tetragonal Sr6Si2NH (P4/m, #83) / r2SCAN / E_f -0.56 eV per atom
Pd5TlAs (P4/mmm) / r2SCAN+rVV10 / E_f -0.39 eV per atom
rhombohedral AlCrO3 (R32, #155) / r2SCAN+U / E_f -2.87 eV per atom
BiSbTe3 (P2/m), sheet, 1 layer / PBE+D3(BJ) / E_f -0.08 eV per atom
tetragonal Hf2OsB2 (P4/mbm, #127) / r2SCAN / E_f -0.89 eV per atom
tetragonal Ac2O2Se (I4/mmm, #139) / PBE / E_f -3.03 eV per atom
trigonal TiSbI3Cl4 (P-3, #147) / r2SCAN+D4 / E_f -1.20 eV per atom
Pb2ZrTiO6 (P4mm) / r2SCAN / E_f -2.62 eV per atom
rhombohedral Li2CdRe2N6 (R3, #146) / PBE / E_f 0.01 eV per atom
tetragonal ZnAs2 (zinc diarsenide) (I4122, #98) / r2SCAN / E_f -0.14 eV per atom [expt.: ZnAs2 (P21/c): formation enthalpy = -41.8 kJ/mol, or -0.144 eV/atom (single crystal, 298.15 K)]
rhombohedral SrScS2 (R-3m, #166) / r2SCAN / E_f -2.21 eV per atom
cubic CsPtBi (P213, #198) / r2SCAN / E_f -0.39 eV per atom